VNbCSn in P6̄m2 by DFT (PBEsol) → conventional cell volume (Z = 2) 114.6 Å³
K2Ba2GaGe2 in Pm by r2SCAN meta-GGA → volume of the conventional unit cell 593.6 Å³, number of atoms in the cell 14, volume per atom 42.40 Å³
CdSn₃O₄ in P4/mmm by MACE-MPA-0 (machine-learned potential) → volume of the unit cell 133.6 Å³, number of atoms in the cell 8
Hf₂S₃Se in C2/m by HSE06+D3(BJ) → volume of the conventional unit cell 538.4 Å³, number of formula units Z 4